DFT results

tetragonal ZrTaN (space group No. 129)
functional: PBEsol
room-temperature resistivity: 19.7 μΩ cm